First-principles data

According to LDA, tetragonal N3TiZr2 (I4/mmm, tetragonal) has a unit cell volume of 131.0 Å³ and a number of formula units Z of 2.